DFT results

formula; symmetry; system; method; remark; result
silver cobalt selenide (AgCoSe₂); C2/m, monoclinic; -; DFT (r2SCAN); -; volume 20 Å³/atom
YAl7N8; Cm; -; DFT (r2SCAN); -; "Fröhlich effective mass for holes 5.9 m_0; electron Fröhlich mass 0.30 m_0"
Cu₂TiSe₂Te; Imm2, orthorhombic; -; hybrid DFT (HSE06); -; calculated energy gap 1.1 eV
Ga₂Al₂P₃As; P3m1, trigonal; -; DFT-LDA; -; volume 20 Å³/atom
V2FePt; P4/mmm; -; DFT (r2SCAN); -; "interband imaginary permittivity ε″ at 3 eV 20; interband imaginary permittivity ε″ at 5 eV 9.6"
indium vanadium oxide (In₃VO₆); R3̄, rhombohedral; (145̄0)-oriented surface, outermost layer O (out of InO₂), subsurface O, InO (out of InO₂) and In₂O₃; DFT (r2SCAN); -; vacuum work function 4.6 eV
Ba13Sr2; P-1; -; DFT (r2SCAN); -; "per-atom electron population of the occupied Ba(5p) states 6.0; DOS-weighted average of E − EF over occupied Ba 5p states -14.72 eV"
Fe₆BC; Pmc2₁, orthorhombic; -; DFT (r2SCAN); -; "shear modulus 54 GPa; E-modulus 149 GPa"
yttrium titanium niobium oxide (YTiNbO₆); Pna2₁, orthorhombic; -; r²SCAN+U; -; "shear modulus 95 GPa; E-modulus 245 GPa"
Ga₇BN₈; Cm, monoclinic; neutral B vacancy defect (VB), μ_B at the B-rich limit; DFT (r2SCAN); -; ΔEf 6.3 eV
rhenium technetium nitride (ReTc₂N); P6̄m2, hexagonal; -; DFT (r2SCAN); -; "abs. cross section per particle volume (small sphere in water, 400–700 nm) 6.7 μm²/μm³; abs. cross section per particle volume (small sphere in water, 700–1350 nm) 4.0 μm²/μm³"
strontium copper chloride (Sr₂Cu₂Cl₇); C2/m, monoclinic; -; hybrid DFT (HSE06); -; "maximum magnitude of the atomic-sphere moment μ(Cu) 0.36 μ_B; maximum magnitude of the atomic-sphere moment μ(Cl) 0.11 μ_B"
MgIr5Zn6; Immm; -; DFT (r2SCAN); -; formation energy -0.3 eV/atom
film of Ga₇Te₁₀(011̄2) on AlAsO₄(011̄2); -; -; r²SCAN+rVV10; -; smallest cross-interface atomic separation 1.78 Å
Ga₂GeTe₄; I4̄, tetragonal; -; r²SCAN+rVV10; elastically unstable; "11 component of the elastic stiffness tensor in Voigt notation 41.7 GPa; 12 component of the elastic stiffness tensor in Voigt notation 18.4 GPa; 13 component of the elastic stiffness tensor in Voigt notation 25.8 GPa; 33 component of the elastic stiffness tensor in Voigt notation 28.2 GPa; 44 component of the elastic stiffness tensor in Voigt notation 0.0 GPa; 66 component of the elastic stiffness tensor in Voigt notation -15.8 GPa"
Ta-Zr-Al-O glass (cation ratio Ta:Zr:Al = 44:33:23); -; -; r²SCAN+rVV10; "a learned potential made the glass; this method failed its lab check; its conductivities tend to be low"; "κAF(100 K) 0.395 W m-1 K-1; κAF(150 K) 0.553 W m-1 K-1; κAF(200 K) 0.671 W m-1 K-1; κAF(250 K) 0.758 W m-1 K-1; κAF(400 K) 0.905 W m-1 K-1; κAF(500 K) 0.953 W m-1 K-1"
YSc₂HfRh₄ intermetallic; R3̄m, rhombohedral; -; DFT (r2SCAN); -; "per-atom electron population of the occupied Rh(4d) states 8.4; DOS-weighted average of E − EF over occupied Rh 4d states -3.02 eV"
yttrium iridium gallium germanide (Y₂Ir₄Ga₃Ge); P4̄m2, tetragonal; -; DFT (r2SCAN); -; "energy width ΔE of the hyperbolic window 0.00 eV; mean imaginary part of the interband dielectric function from 800 to 2500 nm 30"
yttrium indium aluminum nitride (YIn₂AlN₄); Pm, monoclinic; -; DFT (PBEsol); -; conduction-band effective mass 0.14 m_0
P4/mbm Nb3Si2(111) on Fm-3m LaN(100); -; -; r²SCAN+rVV10; -; "smallest cross-interface atomic separation 1.95 Å; interfacial dipole energy 1.89 eV"
Cs₂NaAlBr₅F; I4mm, tetragonal; -; DFT (PBEsol); -; "polycrystalline transverse sound velocity 1.556 km s⁻¹; θD from elastic constants 168.0 K"
Ge₂Te₃; P3̄1m, trigonal; temperature: 600, bands: hse06, carriers: electrons, doping: 19; phonons at Γ and the response to a field (r²SCAN+rVV10); -; "static dielectric constant used in AMSET 12.8; effective energy of the polar optical phonons 26 meV"
Mn₃Ir₅ intermetallic; Cmmm, orthorhombic; neutral Ir vacancy defect (VIr); DFT (r2SCAN); -; change in total supercell magnetisation on introducing a vacancy 0.84 μ_B
S-for-P substitution at the Au/InP interface, Au(001) on InP(001); -; areal density 0.72 × 10¹⁴ cm⁻²; DFT (r2SCAN); "the reference site may not be converged; an idealized interface; this method failed its lab check on Si and Ge"; ΔE_seg (InP bulk → interface) -0.65 eV
CoBr₂·4H₂O; P2₁/c, monoclinic; -; hybrid DFT (HSE06); -; calculated smallest valence-to-conduction band separation at the same k-point 4.63 eV
HgGeAsBr; P3m1, trigonal; -; r²SCAN+rVV10; -; "Ge-site Vzz 0.99 ×10²¹ V/m²; EFG asymmetry (Ge) 0.00; absolute value of eQV_zz/h at the germanium nucleus 4.69 MHz; highest nuclear quadrupole resonance frequency of germanium 0.782 MHz; As-site Vzz -10.7 ×10²¹ V/m²; EFG asymmetry (As) 0.00"
rubidium thallium plutonium fluoride (RbTl₂PuF₆); P2₁/c, monoclinic; -; r²SCAN+U; -; "magnitude of the Pu spin magnetic moment with spin-orbit coupling 4.23 μ_B; net μ_spin (SOC) 4.86 μB per formula unit"
zirconium iron silicide (ZrFe₂Si₂); I4/mmm, tetragonal; double counting: fixed, bands: r2scan, kelvin: 600; r²SCAN+DMFT at 600 K with a fixed double counting; -; minimum of the magnetic-ion character at the VBM and at the CBM (DMFT, 0 if gapless or if the gap is set by a wide band) 0.00 %
LiInW₂O₈ (lithium indium tungstate); C2/c, monoclinic; -; DFT (r2SCAN); -; "Li-site Vzz 0.061 ×10²¹ V/m²; EFG asymmetry (Li) 0.71; absolute value of eQV_zz/h at the lithium nucleus 0.059 MHz; highest nuclear quadrupole resonance frequency of lithium 0.032 MHz; In-site Vzz 3.59 ×10²¹ V/m²; EFG asymmetry (In) 0.56"
Sc₄Co₂CuGa intermetallic; R3̄m, rhombohedral; -; DFT (r2SCAN); -; mean imaginary part of the interband dielectric function from 800 to 2500 nm 30
scandium cobalt nickel phosphide (ScCoNiP₂); I4̄m2, tetragonal; -; DFT (r2SCAN); -; "Sc-site Vzz -0.66 ×10²¹ V/m²; EFG asymmetry (Sc) 0.00; absolute value of eQV_zz/h at the scandium nucleus 3.53 MHz; highest nuclear quadrupole resonance frequency of scandium 0.756 MHz; Co-site Vzz -4.33 ×10²¹ V/m²; EFG asymmetry (Co) 0.00"
LaMgPt₄ intermetallic; F4̄3m, cubic; -; DFT (r2SCAN); -; "N(EF) with SOC 0.56 per eV per atom; cohesive energy per atom with spin-orbit coupling (SOC) 5.30 eV/atom"